r2SCAN run on Sc3Ru4Al (space group Pmmm) finished: plasma frequency = 5.17 eV, rms Fermi velocity = 4.39 ×10⁵ m/s, resistivity times mean free path = 9.14 ×10⁻¹⁶ Ω m², lowest plasma frequency = 4.34 eV, highest plasma frequency = 6.29 eV, resistivity times mean free path along best axis = 7.11 ×10⁻¹⁶ Ω m²